Crystal & Space group & Method & Cell volume (12 atoms) [Å³] \\
\hline
Ag$_{5}$CuSn$_{6}$ & P$\bar{3}$m1 & vdW-DF-cx & 269.4 \\